{"compound": "MnNiSSe", "space_group": "R3m, no. 160", "method": "PBE+rVV10L", "total magnetic moment [μB per formula unit]": 0.00}
{"compound": "potassium copper nickel fluoride KCuNiF6", "space_group": "Imma, no. 74", "method": "r2SCAN+U", "total magnetic moment [μB per formula unit]": 0.00}
{"compound": "K3BP2", "space_group": "Immm, no. 71", "method": "r²SCAN", "total magnetic moment [μB per formula unit]": 0.00}
{"compound": "cobalt chromium gallium oxide Co2CrGaO6", "space_group": "R3, no. 146", "method": "LDA", "remark": "another spin order may be lower", "total magnetic moment [μB per formula unit]": 2.96}
{"compound": "CuCr2O4", "space_group": "Fd-3m", "method": "LDA", "total magnetic moment [μB per formula unit]": 5.00}
{"compound": "Be2Co2Fe4NbSc3", "space_group": "Cm, no. 8", "method": "BEEF-vdW", "total magnetic moment [μB per formula unit]": 0.02}
{"compound": "Zn4MnTe4Se", "space_group": "I-4", "method": "r2SCAN+rVV10", "total magnetic moment [μB per formula unit]": 0.00}
{"compound": "intermetallic ZrMnRh2", "space_group": "P4/mmm, no. 123", "method": "WC", "total magnetic moment [μB per formula unit]": 0.00}
{"compound": "CuZn2O3", "space_group": "I4/mmm", "method": "LDA", "total magnetic moment [μB per formula unit]": 0.00}
{"compound": "lithium iron molybdenum oxide Li4Fe3MoO8", "space_group": "R-3m, no. 166", "method": "r2SCAN+U", "total magnetic moment [μB per formula unit]": 12.0}
{"compound": "intermetallic Mg2TiRh3", "space_group": "Cmmm, no. 65", "method": "r²SCAN", "total magnetic moment [μB per formula unit]": 0.00}
{"compound": "Fr4Sb2S5", "space_group": "Cm", "method": "r2SCAN+rVV10", "total magnetic moment [μB per formula unit]": 0.00}